First-principles data

Al1 Ga4 Y2 Zn3 in #115 by r2SCAN -> E_hull 14 meV per atom, cohesive energy of the solid 3.26 eV/atom, density of states at the Fermi energy 0.26 per eV per atom, unenhanced Sommerfeld coefficient γ 6.1 mJ/(mol K²), calculated density 6.23 g cm⁻³
Ni4 Sb3 Sr2 Zn1 in #115 by r2SCAN -> E_hull 38 meV per atom, cohesive energy of the solid 3.67 eV/atom, density of states at the Fermi energy 0.53 per eV per atom, unenhanced Sommerfeld coefficient γ 12.4 mJ/(mol K²), calculated density 7.09 g cm⁻³, energy of formation including the spin-orbit interaction -0.533 eV/atom
CdMnSnS4 in Imma by r2SCAN -> E_hull 17 meV per atom, cohesive energy of the solid 3.51 eV/atom, density of states at the Fermi energy 0.06 per eV per atom, unenhanced Sommerfeld coefficient γ 1.05 mJ/(mol K²), calculated density 4.42 g cm⁻³, energy of formation including the spin-orbit interaction -0.742 eV/atom
Bi3 Pd2 Sr1 in #12 by r2SCAN+rVV10 -> E_hull 128 meV per atom, cohesive energy of the solid 3.50 eV/atom, density of states at the Fermi energy 0.42 per eV per atom, unenhanced Sommerfeld coefficient γ 5.94 mJ/(mol K²), calculated density 9.82 g cm⁻³, energy of formation including the spin-orbit interaction -0.398 eV/atom
Sc2RuIr in Fm-3m by r2SCAN -> E_hull 0.0 meV per atom, cohesive energy of the solid 6.26 eV/atom, density of states at the Fermi energy 0.46 per eV per atom, unenhanced Sommerfeld coefficient γ 4.36 mJ/(mol K²), calculated density 9.71 g cm⁻³, energy of formation including the spin-orbit interaction -0.885 eV/atom
Hg1 O1 Pb1 in #129 by r2SCAN+rVV10 -> E_hull 30 meV per atom, cohesive energy of the solid 3.05 eV/atom, density of states at the Fermi energy 0.05 per eV per atom, unenhanced Sommerfeld coefficient γ 0.33 mJ/(mol K²), calculated density 10.32 g cm⁻³, energy of formation including the spin-orbit interaction -0.719 eV/atom
EuIn2 in P63/mmc by r2SCAN -> E_hull 0.0 meV per atom, cohesive energy of the solid 2.97 eV/atom, density of states at the Fermi energy 0.16 per eV per atom, unenhanced Sommerfeld coefficient γ 1.11 mJ/(mol K²), calculated density 7.50 g cm⁻³
Bi3 Pd2 in #167 by r2SCAN+rVV10 -> E_hull 59 meV per atom, cohesive energy of the solid 3.50 eV/atom, density of states at the Fermi energy 0.50 per eV per atom, unenhanced Sommerfeld coefficient γ 5.90 mJ/(mol K²), calculated density 11.12 g cm⁻³, energy of formation including the spin-orbit interaction -0.156 eV/atom
Ga2 Ni3 S2 in #166 by r2SCAN -> E_hull 106 meV per atom, cohesive energy of the solid 4.07 eV/atom, density of states at the Fermi energy 0.48 per eV per atom, unenhanced Sommerfeld coefficient γ 7.84 mJ/(mol K²), calculated density 6.37 g cm⁻³
TaMnFeAl in F-43m by r2SCAN -> E_hull 74 meV per atom, cohesive energy of the solid 5.05 eV/atom, density of states at the Fermi energy 0.38 per eV per atom, unenhanced Sommerfeld coefficient γ 3.56 mJ/(mol K²), calculated density 9.24 g cm⁻³, energy of formation including the spin-orbit interaction -0.192 eV/atom
Dy1 Mn2 in #227 by r2SCAN -> E_hull 0.0 meV per atom, density of states at the Fermi energy 0.68 per eV per atom, unenhanced Sommerfeld coefficient γ 4.80 mJ/(mol K²), calculated density 7.58 g cm⁻³, total moment (4f moments not included) 0.00 μB per formula unit
Sc2Co12Si7 in P-6 by r2SCAN -> E_hull 14 meV per atom, cohesive energy of the solid 5.11 eV/atom, density of states at the Fermi energy 0.57 per eV per atom, unenhanced Sommerfeld coefficient γ 28.1 mJ/(mol K²), calculated density 6.62 g cm⁻³